DFT results

formula  symmetry  method  minimum optical phonon frequency ω_min at the Γ point (imaginary modes negative) [cm⁻¹]
TiMoPd4  C2/m, #12  MACE-MPA-0 (machine-learned potential)  82.03